Simulation summary

GdAgGe (P-62m)
functional: r2SCAN+D3
volume of the conventional unit cell: 186.0 Å³
number of atoms in the cell: 9
volume per atom: 20.67 Å³

VAu3 (Pm-3m)
functional: HSE06 hybrid DFT
unit cell volume: 69.89 Å³
number of atoms in the cell: 4
volume per atom: 17.47 Å³